Computed values

compound & symmetry & method & result \\
\hline
Sn$_4$S$_5$Se$_3$ & Pm & PBE+D3(BJ) & unit cell volume 283.3 Å³; number of formula units Z 1 \\
WTi2Si3 & Amm2 & DFT-PBEsol & unit cell volume (12 atoms) 169.2 Å³ \\
orthorhombic perovskite potassium niobate & - & DFT-PBEsol & unit cell volume 128.2 Å³; number of atoms in the cell 10 \\
Ga$_3$Al$_2$As$_4$Sb & R3m & DFT (r2SCAN) & unit cell volume (hexagonal axes, 30 atoms) 722.1 Å³ \\
CaPbSe$_2$ & R$\bar{3}$m & PET-MAD-S 1.6 (machine-learned potential) & unit cell volume (hexagonal axes) 336.1 Å³; number of formula units Z 3 \\
MgB$_2$ZrO$_6$ & R$\bar{3}$ & DFT-PBEsol & unit cell volume (hexagonal axes, Z = 3) 295.7 Å³ \\
calcium fluoride (CaF$_2$) & Pnnm & PET-OMAD-S (machine-learned potential) & unit cell volume 93.93 Å³; number of formula units Z 2 \\
Sc2WMo & P4mm & PET-OMat-S (machine-learned potential) & unit cell volume 78.86 Å³; number of formula units Z 1; volume per atom 19.71 Å³ \\
Ag$_2$CuInS$_4$ & I$\bar{4}$ & DFT (r2SCAN) & unit cell volume 351.7 Å³; number of formula units Z 2 \\
Hg2SSe & R-3m & DFT-PBEsol & unit cell volume (hexagonal axes) 260.3 Å³; number of formula units Z 3 \\
InGe & P4/mmm & DFT (r2SCAN) & unit cell volume 44.62 Å³; number of atoms in the cell 2 \\
ordered WSe$_{1.25}$S$_{0.75}$ & R3m & r2SCAN+rVV10 & unit cell volume (hexagonal axes, 36 atoms) 709.9 Å³ \\
SrPdP & P6$_3$/mmc & MACE-MPA-0 (machine-learned potential) & unit cell volume 133.2 Å³; number of formula units Z 2 \\
Li2MgMn3O8 & R-3m & DFT-PBE & unit cell volume (hexagonal axes) 423.4 Å³; number of atoms in the cell 42 \\
InGa$_3$P$_2$As$_2$ & P3m1 & PET-OMAD-S (machine-learned potential) & unit cell volume 181.8 Å³; number of formula units Z 1 \\
La5AuTe4 & I4/mmm & DFT (r2SCAN) & unit cell volume (20 atoms) 670.8 Å³ \\